Computed values

rhombohedral La3O3Se [R-3, rhombohedral] / SevenNet-l3i5 (machine-learned potential) / bulk modulus: 77 GPa